crystal & symmetry & method & remark & result \\
\hline
MgHgO2 & Pmmn & DFT (LDA) & - & cell volume 93.94 Å³; number of atoms in the cell 8 \\
Al3Rh2 & P-3m1 & TM & - & cell volume 75.97 Å³; number of atoms in the cell 5 \\
Nb$_2$Ta$_3$ & #139 & DFT-PBEsol & - & cell volume 176.0 Å³; number of formula units Z 2 \\
GaNO$_2$Zn$_2$ & #36 & DFT-HSE06 & - & cell volume (Z = 4) 281.8 Å³; volume per atom 11.74 Å³ \\
Cd$_2$MgTe$_4$Zn & #82 & DFT-HSE06 & - & cell volume 533.9 Å³; number of atoms in the cell 16 \\
Ba$_2$FeTaO$_6$ (barium iron tantalate) & #123 & PET-OMat-S (machine-learned potential) & not the ground state & cell volume 138.8 Å³; number of atoms in the cell 10 \\
Ga$_2$Mg$_3$Ni$_4$ & #12 & DFT-r2SCAN & - & cell volume (18 atoms) 270.7 Å³ \\
BiCa$_3$P & #187 & DFT-r2SCAN & - & cell volume 182.4 Å³; number of atoms in the cell 5 \\
SrTiO$_3$ (STO) & #99 & rigid-ion Morse (force field) & doubtful & cell volume 60.36 Å³; number of formula units Z 1 \\
Mg$_2$STe & #156 & DFT-PBEsol & - & cell volume 110.0 Å³; number of formula units Z 1; volume per atom 27.50 Å³ \\
Ge$_6$HfNi$_6$ & #191 & PET-OMat-S (machine-learned potential) & - & cell volume 176.2 Å³; number of formula units Z 1 \\
Mo$_3$S$_8$Ti & #187 & GFN1-xTB (tight binding) & doubtful: it relaxed to a cell whose proportions differ from the given one's by over 8% & cell volume (Z = 1) 213.5 Å³ \\
AgTiVS4 & Imma & DFT-r2SCAN & - & cell volume 542.1 Å³; number of atoms in the cell 28 \\
NiPt$_3$Sc$_4$Se$_{14}$ & #166 & DFT-PBEsol & - & cell volume (hexagonal axes) 1398 Å³; number of formula units Z 3 \\
Cl$_4$Cs$_6$O & #167 & PET-OMAD-S (machine-learned potential) & - & cell volume (hexagonal axes, 66 atoms) 2459 Å³ \\
Al$_2$C$_2$Hf$_3$Ta & #164 & PET-MAD-S 1.6 (machine-learned potential) & - & cell volume 252.9 Å³; number of atoms in the cell 16 \\